DFT results

r2SCAN+U run on LiMnV(PO₄)₂F₂ (P1) finished: electron mass (at 5° from [11−1]) = 0.83 m_e, electron mass (at 25° from [1−10]) = 2.4 m_e